r2SCAN with HSE06 band edges predicts that Mg substituting for Tm in F1 Mo1 O4 Tm1 in C2/m (remark: further charges may be stable) has a no-phonon line energy for electron trapping by the defect in charge state 0 of 3.36 eV, a reorganization energy for electron capture by the q = 0 defect of 2.24 eV, an average phonon energy ⟨ħω⟩ for electron trapping at a defect of charge 0 of 56 meV, a S (Huang–Rhys, lower bound) for e⁻ capture at q = 0 of 40.0, a classical barrier for electron capture by multiphonon emission at a center of charge 0 of 0.14 eV and a PL peak position for radiative electron capture by the 0 charge state of 1.13 eV.
r2SCAN with HSE06 band edges predicts that C substituting for N in Ga3 N4 Sc1 in Cm (site at 0.31 0 0.3, multiplicity 2, Wyckoff letter a) has a no-phonon line energy for electron trapping by the defect in charge state 0 of 2.22 eV, a reorganization energy for electron capture by the q = 0 defect of 0.44 eV, an average phonon energy ⟨ħω⟩ for electron trapping at a defect of charge 0 of 58 meV and a PL peak position for radiative electron capture by the 0 charge state of 1.79 eV.
r2SCAN with HSE06 band edges predicts that Ni substituting for Sb in Co1 S3 Sb1 in Pnma has a no-phonon line energy for electron trapping by the defect in charge state 0 of 0.84 eV, a reorganization energy for electron capture by the q = 0 defect of 0.27 eV, an average phonon energy ⟨ħω⟩ for electron trapping at a defect of charge 0 of 30 meV, a classical barrier for electron capture by multiphonon emission at a center of charge 0 of 0.30 eV, a PL peak position for radiative electron capture by the 0 charge state of 0.57 eV and an emission FWHM at 300 K for electron capture in charge state 0 of 0.29 eV.
r2SCAN with HSE06 band edges gives a vacancy on the Sr sublattice in Ca1 Si1 Sr1 in Pnma (remark: further charges may be stable) a no-phonon line energy for electron trapping by the defect in charge state +2 of 0.60 eV and a reorganization energy for electron capture by the q = +2 defect of 0.68 eV.
r2SCAN with HSE06 band edges predicts that Mo substituting for vanadium in Ag1 O4 V1 Zn1 in I-4 (remark: further charges may be stable) has a ZPL energy for hole capture by the 0 charge state of 2.85 eV, a reorganization energy for hole capture by the q = 0 defect of 0.69 eV, a ⟨ħω⟩ (h⁺ capture, initial q = 0) of 84 meV, a lower limit of the Huang-Rhys parameter for hole capture at q = 0 of 8.2, a classical barrier for nonradiative hole capture in charge state 0 of 1.68 eV and a peak emission energy Eem for hole capture at charge 0 (if radiative) of 2.16 eV.
r2SCAN with HSE06 band edges gives a vacancy on the Ge sublattice in Ca2 Ge1 N4 Si1 in I-4 (remark: further charges may be stable) a no-phonon line energy for electron trapping by the defect in charge state -3 of 2.31 eV, a reorganization energy for electron capture by the q = -3 defect of 0.78 eV, an average phonon energy ⟨ħω⟩ for electron trapping at a defect of charge -3 of 64 meV, a classical barrier for electron capture by multiphonon emission at a center of charge -3 of 0.75 eV, a PL peak position for radiative electron capture by the -3 charge state of 1.53 eV and an emission FWHM at 300 K for electron capture in charge state -3 of 0.57 eV.
r2SCAN+rVV10 with HSE06 band edges gives Li substituting for Cd in Cd3 Cl8 Hg1 in R-3m (remark: further charges may be stable) a no-phonon line energy for electron trapping by the defect in charge state 0 of 2.56 eV, a reorganization energy for electron capture by the q = 0 defect of 1.62 eV, an average phonon energy ⟨ħω⟩ for electron trapping at a defect of charge 0 of 26 meV, a S (Huang–Rhys, lower bound) for e⁻ capture at q = 0 of 62.8, a classical barrier for electron capture by multiphonon emission at a center of charge 0 of 0.14 eV and a PL peak position for radiative electron capture by the 0 charge state of 0.94 eV.